ScMgNiPd (F-43m); r²SCAN; bulk modulus: 109 GPa
ThMoB4 (Cmmm); r²SCAN; bulk modulus: 226 GPa
CeRuAsO (P4/nmm); MACE-MPA-0 (machine-learned potential); bulk modulus: 132 GPa
ordered ScSi0.25Ge0.75 (Cm); PET-OMAD-S (machine-learned potential); bulk modulus: 95 GPa
MnGaMoO6 (P42nm); r²SCAN+U; bulk modulus: 234 GPa
Sr4SnTe5 (I4); r²SCAN+rVV10; bulk modulus: 36 GPa
Co4CuGa11 (P2/m); r²SCAN; bulk modulus: 113 GPa
Hf3TaC2As2 (P3m1); r²SCAN; bulk modulus: 194 GPa